crystal  symmetry  method  remark  result
potassium hexafluoromolybdate(III)  Fm-3m, #225  r2SCAN+U  -  volume of the conventional unit cell 733.6 Å³; number of formula units Z 4
NaLiTeO4  I-4, #82  HSE06 hybrid DFT  -  unit cell volume 231.7 Å³; number of atoms in the cell 14
Ga2AlAs3  Cm  GFN1-xTB (tight binding)  -  unit cell volume (Z = 4) 557.2 Å³
iridium(III) sulfide  Pbcn, #60  LAK  -  conventional cell volume (Z = 4) 327.2 Å³
WAl5  P6322  WC  -  unit cell volume (Z = 2) 182.9 Å³
Sc2AuCd  P4/mmm  DFT (PBEsol)  -  cell volume V 79.85 Å³; number of formula units Z 1
BaPbFeNbO6  F-43m, #216  HSE06 hybrid DFT  -  conventional cell volume (40 atoms) 518.4 Å³
ordered Cs0.5Li0.5TaO3  Pmm2, #25  DFT (PBEsol)  -  unit cell volume (10 atoms) 178.0 Å³; volume per atom 17.80 Å³
Ba2LaFeO6  Fm-3m, #225  BLYP  not the ground state  volume of the conventional unit cell 629.3 Å³; number of atoms in the cell 40; volume per atom 15.73 Å³
monoclinic indium tantalate  -  vdW-DF2  -  unit cell volume (Z = 2) 156.6 Å³
CuPSe  Pnma, #62  r2SCAN meta-GGA  -  volume of the conventional unit cell (Z = 4) 232.1 Å³
Ni2Cu2InSn  I4mm, #107  MACE-MPA-0 (machine-learned potential)  -  unit cell volume (12 atoms) 182.4 Å³
orthorhombic iron ditelluride  -  WC  -  volume of the conventional unit cell (6 atoms) 126.6 Å³
CuV4AlTe8  P-42m, #111  DFT (PBEsol)  -  cell volume (Z = 1) 406.3 Å³
LiNbO2  P63/mmc  HSE06 hybrid DFT  -  cell volume V 75.38 Å³; number of formula units Z 2
Co7SnSi16  Fm-3m, #225  r2SCAN meta-GGA  -  cell volume V 1284 Å³; number of atoms in the cell 96
Ag5Cu4  I4/mmm, #139  SG4  -  unit cell volume (Z = 2) 259.1 Å³
Mn6Zn2CN  P4/mmm  r2SCAN meta-GGA  -  volume of the conventional unit cell 125.8 Å³; number of atoms in the cell 10; volume per atom 12.58 Å³
C10H4Cl5NO2S  P-1, #2  rVV10  -  volume of the conventional unit cell 680.5 Å³; number of formula units Z 2
Ca2SiAl  Cmcm  DFT-LDA  -  unit-cell volume (Z = 4) 353.3 Å³; volume per atom 22.08 Å³
LaAgSi2  Cmcm, #63  r2SCAN meta-GGA  -  conventional cell volume (Z = 4) 327.6 Å³
gallium(III) sulfide  Imm2, #44  PET-MAD-S 1.6 (machine-learned potential)  -  unit cell volume (Z = 2) 218.9 Å³; volume per atom 21.89 Å³
BiTe2Cl4  P-1, #2  PET-OMat-S+D3(BJ) (machine-learned potential)  -  unit-cell volume (14 atoms) 455.6 Å³
TaSi4CGe4  Cm, #8  DFT (PBEsol)  -  unit cell volume 378.2 Å³; number of formula units Z 2